DFT results

Q: What does HSE06 give for fluorite-type CuAl2 (Fm-3m)?
A: The unit-cell volume is 190.8 Å³ and the number of atoms in the cell is 12.

Task: estimate the EAM (force field) result for MoCo3 intermetallic (I4/mmm, tetragonal).
Answer: conventional cell volume (8 atoms) 98.48 Å³

Task: estimate the PBE result for barium tantalum oxide (BaTaO3) (Pm-3m, cubic).
Answer: volume of the unit cell 69.66 Å³ and number of formula units Z 1

Task: estimate the r²SCAN result for Mg2InSbO6 (R3).
Answer: volume of the unit cell (hexagonal axes) 336.3 Å³ and number of atoms in the cell 30

Q: What does PBEsol give for Cs2ZnGe3S8 (P21/c, monoclinic) (remark: it relaxed far from the starting structure)?
A: The unit cell volume is 1552 Å³ and the number of formula units Z is 4.

Task: estimate the r²SCAN result for sodium lithium aluminum fluoride (Na2LiAlF6) (Fm-3m, cubic).
Answer: unit-cell volume 424.9 Å³ and number of atoms in the cell 40

Task: estimate the HSE06 result for CaLaPTe (R3m, rhombohedral).
Answer: unit cell volume (hexagonal axes, Z = 3) 359.1 Å³ and volume per atom 29.92 Å³

Q: What does r2SCAN+D4 give for ThSi2-type BaGe2?
A: The volume of the unit cell (Z = 4) is 334.4 Å³.

Task: estimate the r²SCAN result for ordered Ta0.5Nb0.5C (P63/mmc, hexagonal).
Answer: unit-cell volume 178.7 Å³ and number of atoms in the cell 16

Task: estimate the r²SCAN result for V4C2GaSn (P-6m2, hexagonal).
Answer: cell volume (Z = 1) 100.3 Å³

Q: What does optB88-vdW give for InBN2 (Cm, monoclinic)?
A: The unit cell volume is 165.7 Å³ and the number of atoms in the cell is 16.

Q: What does optB88-vdW give for MgSiAs2 (Pna21, orthorhombic)?
A: The unit cell volume is 392.4 Å³ and the number of formula units Z is 4.

Task: estimate the r2SCAN+rVV10 result for Li3InO3 (P1).
Answer: volume of the conventional unit cell (Z = 2) 136.4 Å³ and volume per atom 9.740 Å³

Q: What does r²SCAN give for nickel zinc boride (Ni20Zn3B6) (Fm-3m, cubic)?
A: The unit cell volume is 1122 Å³ and the number of formula units Z is 4.

Q: What does r²SCAN give for strontium palladium phosphide (Sr3Pd2P3) (Cmcm, orthorhombic)?
A: The volume of the unit cell is 727.0 Å³ and the number of atoms in the cell is 32.

Q: What does r2SCAN+rVV10 give for Ru2GeZn (P4/mmm, tetragonal)?
A: The cell volume (Z = 1) is 53.29 Å³ and the volume per atom is 13.32 Å³.